BaPdCuSn2 [I-4m2] / r2SCAN / electronic density of states at the Fermi level N(EF): 0.52 per eV per atom